First-principles data

tetragonal Dy3Al2 (space group P4_2/mnm)
functional: DFT (r2SCAN)
unscreened plasma frequency: 1.16 eV
Fermi velocity v_F (rms): 1.45 ×10⁵ m/s
figure of merit ρ_0λ: 58.1 ×10⁻¹⁶ Ω m²
plasma frequency along the direction where it is lowest: 1.12 eV
maximum plasma frequency: 1.24 eV
electrical resistivity times electron mean free path (ρ·λ) for transport along the best axis: 54.8 ×10⁻¹⁶ Ω m²

monoclinic ordered In0.125Ga0.875N (space group Cm), O replacing N, site 2a at 0.27 0 0.67
functional: hybrid DFT (HSE06)
remark: further charges may be stable
E(+/0) - E_VBM: 2.67 eV
E_CBM - E(+/0): 0.02 eV

orthorhombic Ca3InAs2N (space group Immm)
functional: DFT (r2SCAN)
B/G ratio: 1.55
longitudinal elastic wave velocity (v_l): 5.33 km/s
shear-wave speed c_s: 3.14 km/s
mean acoustic wave velocity: 3.48 km/s
T_D: 369 K
κ_ph,min: 0.82 W/m-K

rhombohedral PtAuAg2 (space group R-3m)
functional: PET-MAD-S 1.6 (machine-learned potential)
volume per atom: 16.8 Å³ per atom

RuV2O5 (space group P21/c)
functional: hybrid DFT (HSE06)
calculated energy band gap: 1.29 eV

monoclinic titanium monoxide (space group Cm)
functional: r2SCAN+U
shortest Ti–O distance: 1.98 Å

monoclinic ordered InP0.6As0.2Sb0.2 (space group Cm)
functional: DFT (PBEsol)
volume per atom: 27.6 Å³ per atom

monoclinic Ca2PbSnS4 (space group P2/m)
functional: hybrid DFT (HSE06)
calculated smallest direct gap: 2.04 eV
calculated band gap with SOC: 1.81 eV
calculated minimum direct band gap with spin-orbit coupling: 1.81 eV

monoclinic LiCuO2 (space group C2/m), at 300 K
functional: DFT (r2SCAN)
median phonon MFP for thermal transport: 17 nm
median group velocity of heat-carrying phonons: 4.5 km/s
κ-weighted median phonon relaxation time: 3.4 ps

Ag5Cu (space group Cm), (010) surface, 4.2 Å film
functional: DFT (PBEsol)
surface energy σ: 1.21 J/m2

tetragonal WSi2(110)/cubic K2PdCl6(111)
functional: r2SCAN+rVV10
remark: this method failed a lab check: work of separation
work of separation W_sep: 1.28 J/m2

rhombohedral CaPd4In2Sn (space group R-3m)
functional: DFT (r2SCAN)
electronic density of states N(E_F) with SO coupling: 0.34 per eV per atom